Q: What does AM05 give for AgCu (space group Pm-3m)?
A: The unit cell volume (Z = 1) is 28.06 Å³ and the volume per atom is 14.03 Å³.

Q: What does DFT-r2SCAN give for GeSb2S2Te2 (space group Cm)?
A: The unit cell volume is 860.6 Å³ and the number of atoms in the cell is 28.

Task: estimate the r2SCAN+U+rVV10 result for MoVKF6 (space group Pmmm).
Answer: unit cell volume 139.6 Å³ and number of formula units Z 1

Task: estimate the DFT-HSE06 result for HgKBr (space group P4/nmm).
Answer: unit cell volume 308.5 Å³ and number of atoms in the cell 6